Fe₅Co₂Pd (space group R3m) by HISS (remark: another spin order may be lower) -> total moment μ_tot 19.14 μB per formula unit
Cs7GdO4S (space group R3) by PBE -> total moment μ_tot 7.00 μB per formula unit
Sr₈Zn₄Ta₃SbO₂₀F₄ (space group P1̄) by r2SCAN+rVV10 -> total moment μ_tot 0.00 μB per formula unit
MoHf₂S₆ (space group R3̄) by vdW-DF-cx (remark: another spin order may be lower) -> total moment μ_tot 1.31 μB per formula unit
Cs₂Y₇CBr₁₈ (space group R3̄) by r2SCAN+rVV10 -> total moment μ_tot 1.00 μB per formula unit
Mg₂Cd₃S₅ (space group Cmc2₁) by r2SCAN+rVV10 -> total moment μ_tot 0.00 μB per formula unit
MnFeNi4Pt2 (space group P-4m2) by PBE (remark: another spin order may be lower) -> total moment μ_tot 9.96 μB per formula unit
L12 HoAl₃ by r2SCAN (remark: 4f moments left out) -> total moment μ_tot 0.00 μB per formula unit